Simulation summary

PET-MAD-S 1.6+D3(BJ) (machine-learned potential) run on CdCl2 (P63mc) finished: conventional cell volume (6 atoms) = 148.1 Å³
MACE-MPA-0 (machine-learned potential) run on NbC (P-6m2) finished: volume of the conventional unit cell = 23.52 Å³, number of formula units Z = 1, volume per atom = 11.76 Å³
r²SCAN+U run on Sr2FeAlO6 (Fm-3m, #225) finished: unit cell volume = 432.4 Å³, number of formula units Z = 4
MACE-MPA-0 (machine-learned potential) run on La2PdCoSi4 (Amm2, #38) finished: volume of the unit cell (16 atoms) = 301.7 Å³
DFT-PBEsol run on Fe2Co (Fmmm, #69) finished: volume of the conventional unit cell = 131.4 Å³, number of formula units Z = 4
BLYP run on Ag3AsSe4 (P-43m, #215) finished: conventional cell volume = 237.7 Å³, number of formula units Z = 1
OFR2 run on YbHg2 (P6/mmm, #191) finished: cell volume (3 atoms) = 70.77 Å³
HISS run on HfZr5N6 (P-6m2) finished: volume of the unit cell (Z = 1) = 141.2 Å³
DFT-r2SCAN run on CrFe2As6 (P2/m, #10) finished: cell volume V (18 atoms) = 288.5 Å³
PET-OMAD-S+D3(BJ) (machine-learned potential) run on In2Al3As5 (R3m, #160) finished: conventional cell volume (hexagonal axes) = 726.6 Å³, number of formula units Z = 3
PET-MAD-S 1.6 (machine-learned potential) run on Al6N3As2Bi (Cm, #8) finished: volume of the unit cell = 414.8 Å³, number of atoms in the cell = 24
MACE-MPA-0 (machine-learned potential) run on BaIrRh (Imma) finished: unit cell volume (Z = 4) = 249.7 Å³